Simulation summary

[DFT-r2SCAN] La3Cu4In7 (C2/m): computed energy gap = 0.00 eV